* rhombohedral Ge1 Sb2 Se4 (No. 160), valence-band holes: r2SCAN with spin–orbit coupling (remark: The undoped crystal's own electrons and holes change the coefficient by 10 μV/K or more up to 10¹⁹ per cm³ at 300 K, up to 10²⁰ at 600 K and up to 10²⁰ at 900 K, and the second set's often at heavier doping and lower temperature too. Those values, of which some even have their sign reversed, hang on the gap, and on giving electrons and holes the same relaxation time. r2SCAN usually makes a gap too narrow. HSE06 gives these bands a gap of 0.08 eV) maximum PF/τ at 300 K 6.7 ×10¹⁰ W/(m K² s), maximum PF/τ at 600 K 17 ×10¹⁰ W/(m K² s), maximum PF/τ at 900 K 26 ×10¹⁰ W/(m K² s)
* BaSe3 (P-421m), electrons: r2SCAN with spin–orbit coupling (S²σ/τ)_max at T = 300 K subject to abs(S) ≥ 100 μV/K 6.2 ×10¹⁰ W/(m K² s)
* monoclinic Mg1 P1 Te3 (No. 12), n-type carriers: HSE06 with spin–orbit coupling maximum PF/τ at 300 K 9.6 ×10¹⁰ W/(m K² s), maximum PF/τ at 600 K 26 ×10¹⁰ W/(m K² s), maximum PF/τ at 900 K 43 ×10¹⁰ W/(m K² s)
* orthorhombic Cu1 Sc1 Se4 Zr1 (No. 74), valence-band holes: r2SCAN with spin–orbit coupling (remark: The undoped crystal's own electrons and holes change the coefficient by 10 μV/K or more up to 10¹⁹ per cm³ at 300 K, up to 10²⁰ at 600 K and up to 10²⁰ at 900 K, and the second set's often at heavier doping and lower temperature too. Those values, of which some even have their sign reversed, hang on the overlap, and on giving electrons and holes the same relaxation time. r2SCAN can close a real gap. HSE06 gives these bands a gap of 0.31 eV) maximum PF/τ at 300 K 5.9 ×10¹⁰ W/(m K² s), maximum PF/τ at 600 K 21 ×10¹⁰ W/(m K² s), maximum PF/τ at 900 K 37 ×10¹⁰ W/(m K² s)
* tetragonal Au1 Ba1 F1 Te1 (No. 129), valence-band holes: r2SCAN with spin–orbit coupling (remark: The undoped crystal's own electrons and holes change the coefficient by 10 μV/K or more up to 10¹⁸ per cm³ at 900 K, and the second set's often at heavier doping and lower temperature too. Those values hang on the gap, and on giving electrons and holes the same relaxation time. r2SCAN usually makes a gap too narrow. HSE06 gives these bands a gap of 1.33 eV) maximum PF/τ at 600 K 17 ×10¹⁰ W/(m K² s), maximum PF/τ at 900 K 29 ×10¹⁰ W/(m K² s)
* cubic Au1 F6 Sb1 (No. 225), n-type carriers: r2SCAN with spin–orbit coupling (remark: The undoped crystal's own electrons and holes change the coefficient by 10 μV/K or more up to 10¹⁹ per cm³ at 600 K and up to 10¹⁹ at 900 K, and the second set's often at heavier doping and lower temperature too. Those values hang on the gap, and on giving electrons and holes the same relaxation time. r2SCAN usually makes a gap too narrow. HSE06 gives these bands a gap of 1.70 eV) maximum PF/τ at 300 K 3.0 ×10¹⁰ W/(m K² s), maximum PF/τ at 600 K 8.4 ×10¹⁰ W/(m K² s), maximum PF/τ at 900 K 15 ×10¹⁰ W/(m K² s)
* orthorhombic Al2 Cs2 O10 Si3 (No. 43), valence-band holes: r2SCAN with spin–orbit coupling maximum PF/τ at 300 K 7.0 ×10¹⁰ W/(m K² s), maximum PF/τ at 600 K 7.4 ×10¹⁰ W/(m K² s), maximum PF/τ at 900 K 7.2 ×10¹⁰ W/(m K² s)
* triclinic C4H9NaO7 (No. 2), valence-band holes: r2SCAN with spin–orbit coupling (remark: The holes are so heavy that they may hop rather than move in bands, which the calculation assumes) maximum PF/τ at 300 K 1.5 ×10¹⁰ W/(m K² s)
* rutile zinc fluoride, n-type carriers: r2SCAN with spin–orbit coupling maximum PF/τ at 300 K 2.8 ×10¹⁰ W/(m K² s), maximum PF/τ at 600 K 7.9 ×10¹⁰ W/(m K² s), maximum PF/τ at 900 K 14 ×10¹⁰ W/(m K² s)
* monoclinic Ba3 S8 Ta2 (No. 10), valence-band holes: HSE06 with spin–orbit coupling maximum PF/τ at 300 K 3.8 ×10¹⁰ W/(m K² s), maximum PF/τ at 600 K 7.6 ×10¹⁰ W/(m K² s), maximum PF/τ at 900 K 12 ×10¹⁰ W/(m K² s)
* triclinic B2 O5 Pb2 (No. 1), valence-band holes: r2SCAN with spin–orbit coupling (remark: The holes are so heavy that they may hop rather than move in bands, which the calculation assumes) maximum PF/τ at 300 K 5.5 ×10¹⁰ W/(m K² s), maximum PF/τ at 600 K 4.8 ×10¹⁰ W/(m K² s), maximum PF/τ at 900 K 4.7 ×10¹⁰ W/(m K² s)
* monoclinic In1 Sb2 Se1 (No. 12), n-type carriers: HSE06 with spin–orbit coupling (S²σ/τ)_max at T = 300 K subject to abs(S) ≥ 100 μV/K 3.3 ×10¹⁰ W/(m K² s)